We ran HSE06 on orthorhombic ZrTi3O8 (C222) (shear strain of +1.2% between the [100] and [010] directions) (remark: doubtful: the cells may differ in a second way, such as a distortion that only some of them made, so their differences needn't come from the stated change) and found that its calculated band gap is 3.78 eV. We ran r2SCAN linear response, mean field on cubic Ba2FeAuO6 (Fm-3m) (transition: Néel) and found that its mean-field Néel temperature by linear response is 433 K. When hexagonal SiSn (P-6m2) (biaxial ε_∥ = +2.25%, (0001) plane) is calculated with r2SCAN, the strain normal to the (0001) plane is -0.627 %. In experiments on PtIn2 (Fm-3m), the density is 10.94 g/cm³ (damiaoite, given as specific gravity). When fluorite-type PtIn2 is calculated with r2SCAN, the density is 10.74 g/cm³, the energy above competing phases is -50 meV/atom, the cohesive energy is 4.10 eV/atom and the states at Fermi level is 0.37 per eV per atom.